First-principles data

1. Be2Ge5N8 (P21/m), wavelength: 589: HSE06 with independent particles absorption coefficient α at λ = 589 nm from the HSE06 band structure 0 per μm, HSE06 high-frequency dielectric constant in the independent-particle approximation 4.50, Abbe number νd calculated with HSE06 bands 37.0